Simulation summary

Calculations on a-Co62Fe14Ni7Zr17 with r2SCAN meta-GGA (remark: a learned potential made the glass) yield a material density of 8.22 g/cc. With r2SCAN meta-GGA, we obtain for tetragonal Pd2BaGeSb [P4/nmm] a ⟨q_Bader⟩(Ba) of 1.28 e, a ⟨q_Bader⟩(Pd) of -0.59 e, a ⟨q_Bader⟩(Ge) of -0.01 e and a ⟨q_Bader⟩(Sb) of -0.08 e. Calculations on monoclinic Mo2S5 [C2/m] with r2SCAN+rVV10 yield an atomic volume of 19.1 Å^3/atom. Calculations on monoclinic MoAgO3F [P21/m] with r2SCAN meta-GGA yield a highest phonon frequency ω_max of 1013 1/cm, a frequency of the highest longitudinal optical (LO) mode at the Γ point of 1012 1/cm, an arithmetic mean of the phonon frequencies of 320 1/cm, an equivalent Debye temperature for the first phonon frequency moment of 614 K, a maximum phonon gap of 128 1/cm and a ZPE of 59.6 meV per atom. With r2SCAN meta-GGA, we obtain for orthorhombic CuPtLa2(0 1 0) surface [Pmc21] (LaCu-terminated, with LaCu beneath and, on the other side, LaPt-terminated, with LaPt beneath) a mean surface energy γ of 0.93 J/m2 and a tensile surface stress averaged over both faces and all in-plane directions of 1.1 N/m. With r2SCAN meta-GGA, we obtain for rhombohedral Mg2LiAtO6 [R3] a ⟨q_Bader⟩(Li) of 0.91 e, a ⟨q_Bader⟩(Mg) of 1.76 e, a ⟨q_Bader⟩(At) of 3.28 e and a ⟨q_Bader⟩(O) of -1.29 e. With HSE06 hybrid DFT, we obtain for a H interstitial (H_{i}) in tetragonal CuBaSeF [P4/nmm] (remark: further charges may be stable) a trap level E_t − E_v (+1/-1) of 1.16 eV and a trap depth E_c − E_t (+1/-1) of 1.38 eV. With r2SCAN meta-GGA, we obtain for orthorhombic HfMg14Sb [Amm2] an avg. Bader vol. (Mg) of 17.2 Å³, an avg. Bader vol. (Hf) of 62.4 Å³ and an avg. Bader vol. (Sb) of 45.6 Å³. Calculations on orthorhombic FeW5Ta6 [Immm] with r2SCAN meta-GGA yield a magnetization M of 0.00 μB per atom. With r2SCAN+U, we obtain for PaNbMoO6 [P-31c] a ⟨q_Bader⟩(Pa) of 2.86 e, a ⟨q_Bader⟩(Nb) of 2.55 e, a ⟨q_Bader⟩(Mo) of 2.04 e and a ⟨q_Bader⟩(O) of -1.24 e. Calculations on chalcopyrite CaGeN2 with r2SCAN meta-GGA yield an atomic volume of 13.1 Å^3/atom. Calculations on monoclinic Mn2Cs3O4 [P21/c] with r2SCAN+U yield a theoretical smallest direct band-gap energy E_g,dir of 1.59 eV.